C26H31N3O6 in P1 by HSE06 => computed least direct gap 3.97 eV, computed band gap with spin-orbit coupling 3.92 eV
La6PSe3S2 in C2/m by r²SCAN+rVV10 => daylight through a 10 nm film 79 %, width of hyperbolic range 0.00 eV, mean interband ε2 from 800 to 2500 nm 14
monolayer Bi2Te3 on AuIn2(111) by r²SCAN+rVV10 => unrelaxed work of separation 0.475 J/m², spacing 2.72 Å, work function of the contact 4.20 eV, change of vacuum level on adding the sheet 0.128 eV
I4/mcm Hf2Si(001)/Fm-3m CaO(100) stack by r²SCAN+rVV10 with HSE06 band edges (remark: this method failed a lab check: a barrier's change between two metals on one substrate) => electron barrier 0.534 eV, hole barrier 4.78 eV
Y2Co2Si2C in C2/m by r2SCAN => net magnetic moment 0.0 μB/atom
CoSO4 in Cmcm, (110) surface, ending in O over S and 2 O, from the bulk band edges by r²SCAN+U => surface ionization energy 9.8 eV
Nb4InC2 in Cmcm by r2SCAN => volume 15 Å³/atom
ScZrInGa(110) surface in P4mm, 4.3 Å thin film by r2SCAN => mean distance to the nearest neighbour 2.931 Å, distance between the film's outermost nuclei 2.445 Å, shortest distance between two atoms 2.851 Å
Ba(N3)Cl in P2_1/m by r2SCAN => mean phonon frequency (Ba) 90 cm-1, mean phonon frequency (N) 632 cm-1, mean phonon frequency (Cl) 150 cm-1
PtSSe on PtTe2 by r²SCAN+rVV10 => binding energy 14.61 meV/Å², spacing 3.594 Å, interface dipole 0.055 eV
hexagonal tungsten monocarbide in P-6m2, valence-band holes by r²SCAN + SOC (remark: The undoped crystal's own electrons and holes change the coefficient by 10 μV/K or more up to 10²¹ per cm³ at 300 K, up to 10²¹ at 600 K and up to 10²¹ at 900 K, and the second set's often at heavier doping and lower temperature too. Those values hang on the overlap, and on giving electrons and holes the same relaxation time. r2SCAN can close a real gap. HSE06 gives these bands no gap) => highest power factor over relaxation time (300 K) 3.0 ×10¹⁰ W/(m K² s), highest power factor over relaxation time (600 K) 11 ×10¹⁰ W/(m K² s), highest power factor over relaxation time (900 K) 23 ×10¹⁰ W/(m K² s)
full-Heusler Ba2AuSb, free carriers (electrons) by HSE06 + SOC => highest power factor over relaxation time (300 K) 20 ×10¹⁰ W/(m K² s), highest power factor over relaxation time (600 K) 53 ×10¹⁰ W/(m K² s), highest power factor over relaxation time (900 K) 83 ×10¹⁰ W/(m K² s)
Rh3Pt4Zn2 in C2/m by r2SCAN => computed band gap with spin-orbit coupling 0.00 eV
CuCdAuSiTe4 in Pc by r²SCAN's bands fitted to HSE06's (with spin-orbit coupling) => band gap of the bands used, in HSE06 with spin-orbit coupling 1.09 eV
thorium diarsenide in Pnma by r²SCAN + SOC (remark: The undoped crystal's own electrons and holes change the coefficient by 10 μV/K or more up to 10²⁰ per cm³ at 300 K, up to 10²⁰ at 600 K and up to 10²⁰ at 900 K, and the second set's often at heavier doping and lower temperature too. Those values hang on the overlap, and on giving electrons and holes the same relaxation time. r2SCAN can close a real gap. HSE06 gives these bands no gap) => undoped Seebeck coefficient (300 K) 19 μV/K, undoped Seebeck coefficient (600 K) 26 μV/K, undoped Seebeck coefficient (900 K) 26 μV/K
BaCu3P3 in Pm-3n by r2SCAN => states at the Fermi level per eV per atom of its element (Ba 5d) 0.14, states at the Fermi level per eV per atom of its element (Cu 3d) 0.24, states at the Fermi level per eV per atom of its element (P 3p) 0.67